Simulation summary

Formula	Symmetry	Case	Functional	Remark	Result
Pd3GaBi2	Cmc21	-	DFT (r2SCAN)	-	field gradient Vzz (Ga) 5.12 ×10²¹ V/m²; field gradient's asymmetry (Ga) 0.74; quadrupole coupling size (Ga) 21.2 MHz; highest NQR line (Ga) 11.5 MHz; field gradient Vzz (Bi) 32.3 ×10²¹ V/m²; field gradient's asymmetry (Bi) 0.61
Na3AgO2	Ibam	interstitial Ag, in the growth that favours it most	r2SCAN with HSE06 band edges	further charges may be stable	formation energy with Fermi level in mid gap 3.21 eV